DFT results

| crystal | symmetry | theory | result |
|---|---|---|---|
| La2O2(SO4) | C2/c | DFT-LDA | unit cell volume 469.8 Å³; number of atoms in the cell 36 |
| LaGeSi | I-4m2 | GGA-PBE | volume of the unit cell 277.2 Å³; number of atoms in the cell 12 |
| Fe5N | Pmma | r2SCAN meta-GGA | volume of the unit cell (Z = 8) 529.0 Å³ |
| Zr3PbO | Cmcm | r2SCAN meta-GGA | cell volume V 373.4 Å³; number of atoms in the cell 20 |
| EuAs2O4 | Aea2 | r2SCAN meta-GGA | unit cell volume 446.9 Å³; number of formula units Z 4 |
| Ruddlesden-Popper Sr3Mn2O7 | - | PBE+U | cell volume (24 atoms) 300.7 Å³ |
| Nb5Si | Cmmm | r2SCAN meta-GGA | unit cell volume 206.5 Å³; number of atoms in the cell 12 |
| HfTiSi2 | Amm2 | r2SCAN meta-GGA | cell volume 127.3 Å³; number of formula units Z 2; volume per atom 15.91 Å³ |
| CsInSe | P4/nmm | HSE06 hybrid DFT | cell volume V 233.0 Å³; number of atoms in the cell 6 |
| ZrNi2P2 | I4/mmm | MS-PBEl | unit-cell volume 128.7 Å³; number of formula units Z 2 |
| Ni3Cu3Sn2 | Pmmm | PET-OMat-S (machine-learned potential) | unit cell volume 108.5 Å³; number of atoms in the cell 8 |
| MnGa2 | P4/mmm | r2SCAN meta-GGA | cell volume 49.02 Å³; number of formula units Z 1 |
| WNi3MgZn | I4/mmm | r2SCAN meta-GGA | conventional cell volume (24 atoms) 303.4 Å³ |
| Ag3Sb | Pm-3m | GGA-PBE | cell volume 79.22 Å³; number of formula units Z 1; volume per atom 19.81 Å³ |
| Cr5Ge3 | I4/mcm | r2SCAN meta-GGA | volume of the conventional unit cell 470.7 Å³; number of formula units Z 4 |
| MoFeSi | Pnma | r2SCAN+rVV10 | cell volume 155.5 Å³; number of formula units Z 4 |
| Hg2PoTe | P4/mmm | HISS | cell volume (4 atoms) 115.6 Å³; volume per atom 28.91 Å³ |
| InTaO4 | C2/m | r2SCAN+D3(BJ) | unit cell volume 678.1 Å³; number of formula units Z 8 |
| In3Al2N2As3 | R3m | OFR2 | unit-cell volume (hexagonal axes, Z = 3) 612.0 Å³; volume per atom 20.40 Å³ |
| Li17Sr6Rh6 | Fm-3m | r2SCAN meta-GGA | volume of the conventional unit cell 2326 Å³; number of atoms in the cell 116 |
| SrGa2O4 | Pnma | r2SCAN meta-GGA | cell volume (28 atoms) 307.7 Å³; volume per atom 10.99 Å³ |
| Bi3O3ClF2 | Aem2 | GGA-PBE | unit-cell volume 626.4 Å³; number of formula units Z 4; volume per atom 17.40 Å³ |
| BiSb6 | C2/m | DFT-LDA | cell volume (Z = 2) 406.0 Å³ |
| ZnCo2S4 | Fd-3m | GGA-PBEsol | unit-cell volume 851.7 Å³; number of atoms in the cell 56; volume per atom 15.21 Å³ |